| Formula | Space group | Functional | Unit-cell volume (16 atoms) [Å³] |
|---|---|---|---|
| BaZrRhAl | F$\bar{4}$3m | r²SCAN | 334.8 |